DFT results

Zn8S5Se3 (space group P3m1) by GGA-PBEsol → conventional cell volume 325.8 Å³, number of atoms in the cell 16
kesterite-type ZnCu2SiSe4 by PET-OMAD-S (machine-learned potential) → volume of the conventional unit cell 331.7 Å³, number of atoms in the cell 16, volume per atom 20.73 Å³
BaAg2GeS4 (space group Ama2) by r2SCAN+rVV10 → unit cell volume (32 atoms) 771.5 Å³
B2 InRh by GGA-PBEsol → unit cell volume (Z = 1) 32.47 Å³
Bi5TiSm3 (space group P6_3/mcm) by r2SCAN+rVV10 → cell volume (18 atoms) 498.6 Å³
2H-SnS2 (space group P-3m1) by PBEsol+D3 → volume of the conventional unit cell (Z = 1) 65.14 Å³
LiLuP2S6 (space group C2/c) by r2SCAN+rVV10 → unit cell volume (40 atoms) 897.2 Å³
Au5Ti (space group P-62m) by OFR2 → unit cell volume (Z = 1) 100.8 Å³, volume per atom 16.80 Å³
TlYOSe (space group Pmm2) by MACE-MPA-0 (machine-learned potential) → unit-cell volume 120.0 Å³, number of formula units Z 1
tetragonal IrTi by PET-OMat-S (machine-learned potential) → unit cell volume (2 atoms) 30.19 Å³
Pd3GeSi2 (space group P4/mmm) by GGA-PBEsol → unit cell volume (6 atoms) 87.30 Å³
BaSr4Te5 (space group C2/m) by MACE-MPA-0 (machine-learned potential) → conventional cell volume 782.4 Å³, number of formula units Z 2, volume per atom 39.12 Å³
Ir7Zr4Ge6 (space group Im-3m) by r²SCAN → unit cell volume 549.6 Å³, number of atoms in the cell 34
VPbO3Cl (space group Pnma) by r2SCAN+rVV10 → cell volume V (Z = 4) 373.2 Å³, volume per atom 15.55 Å³
Si4CGe3 (space group Amm2) by BEEF-vdW → cell volume V (Z = 2) 304.3 Å³
AuBa (space group P-6m2) by GGA-PBE → unit-cell volume (Z = 1) 75.76 Å³